## La2NiO4 (K2MgF4 type, I4/mmm, Z = 2)
Experimental results
cell volume V: 188 Å³, or 13.43 Å³ per atom

## CaGeF6 (ordered ReO3 type, Fm-3m, Z = 4, high-temperature form, at or above 390 K)
Experimental results
cell volume V: 504.4 Å³, or 15.76 Å³ per atom